Computed values

orthorhombic Fe1 O14 P4 Sb1 (Pna21) / r2SCAN+U / V_zz(Fe): -2.96 ×10²¹ V/m² / asymmetry parameter of the electric field gradient at Fe: 0.89 / V_zz(Sb): 3.35 ×10²¹ V/m² / asymmetry parameter of the electric field gradient at Sb: 0.30 / absolute value of the nuclear quadrupole coupling constant of antimony: 44.0 MHz / highest nuclear quadrupole resonance frequency of antimony: 13.0 MHz
HfAuAl (F-43m) / DFT (PBEsol) (remark: doubtful) / m_h* (harmonic average over directions): 1.083 mₑ
rhombohedral C1 Cl18 Cs2 Sc7 (R-3) / r2SCAN+rVV10 / net magnetization: 0.0 μB/atom
orthorhombic SrSnO3 (Pnma) / DFT (r2SCAN) / nearest-neighbour Sn–O distance: 2.06 Å / nearest-neighbour Sr–O distance: 2.52 Å